Computed values

compound & space group & method & result \\
\hline
tetragonal VHf$_2$Si$_2$ & P4/mbm, tetragonal & PBEsol & conventional cell volume 161.0 Å³; number of formula units Z 2; volume per atom 16.10 Å³ \\
chalcopyrite AlAgSe$_2$ & - & LDA & conventional cell volume (Z = 4) 372.6 Å³ \\
monoclinic CoCu$_2$SbO$_5$ & C2/m, monoclinic & r2SCAN+U+rVV10 & conventional cell volume (Z = 8) 863.3 Å³ \\
Heusler InCu$_2$Lu & - & PBEsol & conventional cell volume (16 atoms) 267.9 Å³ \\
Ca2NiTeO6 & P21/c & r2SCAN+U & conventional cell volume 232.4 Å³; number of formula units Z 2; volume per atom 11.62 Å³ \\
BiNbMo4O16 & Pma2 & r2SCAN & conventional cell volume 599.3 Å³; number of atoms in the cell 44; volume per atom 13.62 Å³ \\
orthorhombic Al$_3$Ga$_2$PAs$_4$ & Imm2, orthorhombic & PBEsol & conventional cell volume 446.1 Å³; number of formula units Z 2 \\
tetragonal B$_3$P$_2$Sb & P$\bar{4}$m2, tetragonal & vdW-DF3-opt1 & conventional cell volume 163.2 Å³; number of atoms in the cell 12; volume per atom 13.60 Å³ \\
trigonal CeCs$_2$I$_6$ & P$\bar{3}$m1, trigonal & SOGGA & conventional cell volume 393.5 Å³; number of formula units Z 1 \\
In$_{4}$GaAlN$_{6}$ & P3 & LAK & conventional cell volume 172.1 Å³; number of atoms in the cell 12 \\
rhombohedral AlIn$_3$PAs$_3$ & R3m, rhombohedral & HSE06 & conventional cell volume (hexagonal axes) 631.8 Å³; number of formula units Z 3; volume per atom 26.33 Å³ \\
trigonal HfTaC$_2$ & P$\bar{3}$m1, trigonal & PET-OMAD-S (machine-learned potential) & conventional cell volume (4 atoms) 48.54 Å³ \\